* Ni2Rh6Pd in C2/m: r2SCAN formation energy 0.06 eV per atom
* TbIrIn intermetallic in P6̄2m, hexagonal, (112̄1) face, top layer IrIn, then Tb: r2SCAN work function 3.95 eV
* Au₁₃Zn₃ intermetallic in P4mm, tetragonal: r2SCAN resistivity times mean free path along worst axis 16.5 ×10⁻¹⁶ Ω m²
* MgAlVS₄ (magnesium aluminum vanadium sulfide) in Imma, orthorhombic: r2SCAN electron effective mass 0.81 electron masses